First-principles data

r²SCAN gives SnRh4ZrMg2 (P4/mmm, No. 123) a colour CIELAB (L*) of 77, a colour CIELAB (a*) of -1, a colour CIELAB (b*) of 2 and a colour CIELAB (C*) of 3. r²SCAN gives Ga4Pt2YCa (Amm2, No. 38) a colour CIELAB (L*) of 78, a colour CIELAB (a*) of -2, a colour CIELAB (b*) of 4 and a colour CIELAB (C*) of 4. r2SCAN+rVV10 gives HgCsCl2 (I4/mmm, No. 139) a colour CIELAB (L*) of 53, a colour CIELAB (a*) of -9, a colour CIELAB (b*) of 7 and a colour CIELAB (C*) of 11. r²SCAN gives Al2Pd2Rh (Cmmm, No. 65) a colour CIELAB (L*) of 76, a colour CIELAB (a*) of 1, a colour CIELAB (b*) of 5 and a colour CIELAB (C*) of 5. r²SCAN gives PdMgY2 (P4/mmm, No. 123) a colour CIELAB (L*) of 77, a colour CIELAB (a*) of -3, a colour CIELAB (b*) of 5 and a colour CIELAB (C*) of 6. r²SCAN predicts that PtMoTi2 (P4/mmm, No. 123) has a colour CIELAB (L*) of 83, a colour CIELAB (a*) of 3, a colour CIELAB (b*) of 5 and a colour CIELAB (C*) of 5. r2SCAN+rVV10 predicts that ZnLa4Te3 (Cmmm, No. 65) has a colour CIELAB (L*) of 55, a colour CIELAB (a*) of 16, a colour CIELAB (b*) of 1 and a colour CIELAB (C*) of 16. r²SCAN predicts that Ru3Zr3SiP2 (P-62m, No. 189) has a colour CIELAB (L*) of 78, a colour CIELAB (a*) of 0.00, a colour CIELAB (b*) of 3 and a colour CIELAB (C*) of 3. r²SCAN gives Y2NiCu3Al4 (P-4m2) a colour CIELAB (L*) of 76, a colour CIELAB (a*) of 10, a colour CIELAB (b*) of 10 and a colour CIELAB (C*) of 14. r²SCAN gives CaLa2YCo (P4/mmm) a colour CIELAB (L*) of 78, a colour CIELAB (a*) of 0.00, a colour CIELAB (b*) of -2 and a colour CIELAB (C*) of 2. r2SCAN+rVV10 predicts that Pt2Te (Cmcm, No. 63) has a colour CIELAB (L*) of 79, a colour CIELAB (a*) of 1, a colour CIELAB (b*) of 2 and a colour CIELAB (C*) of 3. r²SCAN predicts that Ir3Cr2Mg (P4/mmm, No. 123) has a colour CIELAB (L*) of 82, a colour CIELAB (a*) of 2, a colour CIELAB (b*) of 3 and a colour CIELAB (C*) of 4. r²SCAN predicts that Pb2MgLi6 (P-3m1, No. 164) has a colour CIELAB (L*) of 79, a colour CIELAB (a*) of -2, a colour CIELAB (b*) of -4 and a colour CIELAB (C*) of 4. r²SCAN predicts that Al5PtPdBa (Imm2, No. 44) has a colour CIELAB (L*) of 77, a colour CIELAB (a*) of 5, a colour CIELAB (b*) of 1 and a colour CIELAB (C*) of 5. r²SCAN predicts that PtTiSr (P4/nmm, No. 129) has a colour CIELAB (L*) of 72, a colour CIELAB (a*) of 2, a colour CIELAB (b*) of 4 and a colour CIELAB (C*) of 4. r²SCAN predicts that TbRh3C (Pm-3m) has a colour CIELAB (L*) of 79, a colour CIELAB (a*) of -6, a colour CIELAB (b*) of 0.00 and a colour CIELAB (C*) of 6. r²SCAN gives Sn3Au2PdCa3 (P-62m, No. 189) a colour CIELAB (L*) of 79, a colour CIELAB (a*) of -1, a colour CIELAB (b*) of 5 and a colour CIELAB (C*) of 5. r²SCAN predicts that Ir3Cr (Pm-3m, No. 221) has a colour CIELAB (L*) of 85, a colour CIELAB (a*) of -2, a colour CIELAB (b*) of -2 and a colour CIELAB (C*) of 3. r²SCAN predicts that Sc6As2TeSe3 (C2/m, No. 12) has a colour CIELAB (L*) of 55, a colour CIELAB (a*) of -3, a colour CIELAB (b*) of -8 and a colour CIELAB (C*) of 9. r2SCAN+rVV10 gives La4GaAsSe2 (P2/m) a colour CIELAB (L*) of 60, a colour CIELAB (a*) of -1, a colour CIELAB (b*) of -1 and a colour CIELAB (C*) of 2. r²SCAN predicts that Au3Ba4Br (Cmmm, No. 65) has a colour CIELAB (L*) of 76, a colour CIELAB (a*) of 9, a colour CIELAB (b*) of 74 and a colour CIELAB (C*) of 75. r2SCAN+rVV10 predicts that PbBa4TeBr2 (P2/m, No. 10) has a colour CIELAB (L*) of 54, a colour CIELAB (a*) of 2, a colour CIELAB (b*) of 4 and a colour CIELAB (C*) of 4. r2SCAN+rVV10 predicts that Ge2IrTe2Se2 (C2/m, No. 12) has a colour CIELAB (L*) of 71, a colour CIELAB (a*) of -5, a colour CIELAB (b*) of 3 and a colour CIELAB (C*) of 6. r²SCAN predicts that GaCu3Pt12 (P4/mmm, No. 123) has a colour CIELAB (L*) of 87, a colour CIELAB (a*) of 0.00, a colour CIELAB (b*) of 5 and a colour CIELAB (C*) of 5.